Computed values

CaAg4MgO4 [C2221] / a learned potential, harmonic, on a structure that the potential relaxed and DFT didn't / upper-to-lower edge frequency ratio of the lowest phonon band gap (machine-learning potential, 1 if no gap): 1.13 / ZPE (MLIP): 49.7 meV per atom / vibrational entropy at 298 K from a machine-learning potential: 281 J/(mol K)